Ca$_2$NAt in No. 166
functional: r²SCAN
unit-cell volume (hexagonal axes): 286.3 Å³
number of atoms in the cell: 12

WVTi$_2$N$_2$ in No. 99
functional: TM
unit cell volume: 72.86 Å³
number of formula units Z: 1
volume per atom: 12.14 Å³

PdAu in No. 59
functional: PBEsol
unit cell volume: 62.90 Å³
number of formula units Z: 2

macedonite (lead(II) titanate)
functional: r²SCAN
cell volume V: 65.26 Å³
number of atoms in the cell: 5

FeMn$_2$As in No. 47
functional: r²SCAN
cell volume V: 54.52 Å³
number of formula units Z: 1

La3Bi2S in P-3m1
functional: PBEsol
unit cell volume: 188.2 Å³
number of formula units Z: 1
volume per atom: 31.37 Å³

manganese gallium nitride in No. 123
functional: PBEsol
remark: not the ground state
conventional cell volume: 52.34 Å³
number of atoms in the cell: 5
volume per atom: 10.47 Å³

Mn$_4$CrC$_3$ in No. 63
functional: PBEsol
volume of the unit cell (Z = 4): 275.5 Å³

disodium manganate in No. 70
functional: r2SCAN+U
unit cell volume (56 atoms): 757.1 Å³

AgRbO$_2$ in No. 15
functional: MACE-MPA-0+D3(BJ) (machine-learned potential)
remark: doubtful: it relaxed to a cell whose proportions differ from the given one's by over 8%
cell volume (16 atoms): 345.9 Å³

PIN in No. 44
functional: HSE06
volume of the conventional unit cell (Z = 2): 285.8 Å³
volume per atom: 14.29 Å³

Ti$_2$TaN$_3$ in No. 157
functional: PBEsol
volume of the unit cell: 146.7 Å³
number of atoms in the cell: 12

BiTaO4 in Pnna
functional: r2SCANh
unit-cell volume: 330.7 Å³
number of atoms in the cell: 24

La3YBi4 in Cmmm
functional: PET-OMat-S (machine-learned potential)
volume of the unit cell: 571.0 Å³
number of atoms in the cell: 16

ZnBa$_3$O$_4$ in No. 38
functional: PBEsol
unit cell volume (16 atoms): 343.2 Å³
volume per atom: 21.45 Å³

Mo$_3$GaN$_5$ in No. 8
functional: r²SCAN
volume of the unit cell (Z = 12): 1120 Å³
volume per atom: 10.37 Å³

Ti2PdAgAl2 in P-6m2
functional: r²SCAN
unit cell volume: 94.97 Å³
number of atoms in the cell: 6

ThMo2Ge2C in P4/mmm
functional: r²SCAN
volume of the unit cell: 99.66 Å³
number of formula units Z: 1

aluminium monoselenide in No. 225
functional: PBEsol
volume of the conventional unit cell (8 atoms): 157.2 Å³
volume per atom: 19.66 Å³

ordered MgSe$_{0.125}$Te$_{0.875}$ in No. 42
functional: r²SCAN
cell volume (64 atoms): 2090 Å³

CoSc$_3$C$_4$ in No. 71
functional: r²SCAN
volume of the unit cell (Z = 2): 176.6 Å³

Al$_4$Ni$_3$Ru in No. 123
functional: r²SCAN
unit cell volume: 97.18 Å³
number of atoms in the cell: 8

CaSr$_2$BN$_3$ in No. 123
functional: r²SCAN
unit cell volume: 115.7 Å³
number of formula units Z: 1

CaBe2Ge2-type Ni$_2$LaAs$_2$
functional: r²SCAN
conventional cell volume (Z = 2): 170.3 Å³
volume per atom: 17.03 Å³

Cu$_3$Rh$_2$Mo$_3$ in No. 115
functional: r2SCAN+SOC
cell volume: 109.8 Å³
number of atoms in the cell: 8

Li$_4$K$_2$SbAs in No. 25
functional: PBE0-1/3
volume of the unit cell: 201.5 Å³
number of formula units Z: 1
volume per atom: 25.19 Å³

Ga$_2$Y in No. 191
functional: BEEF-vdW
unit-cell volume: 63.55 Å³
number of atoms in the cell: 3

dicopper selenide in No. 224
functional: PBEsol
unit cell volume: 135.7 Å³
number of atoms in the cell: 6
volume per atom: 22.61 Å³

Y5Ge6 in Cmmm
functional: r²SCAN
unit-cell volume: 491.0 Å³
number of formula units Z: 2
volume per atom: 22.32 Å³

IrV$_2$C in No. 194
functional: PBEsol
unit cell volume: 89.58 Å³
number of atoms in the cell: 8

NiRhHg$_3$Mg in No. 12
functional: mBEEF
unit-cell volume (12 atoms): 237.8 Å³

TiGa$_2$MgO$_6$ in No. 13
functional: r2SCAN+rVV10
conventional cell volume (Z = 4): 416.4 Å³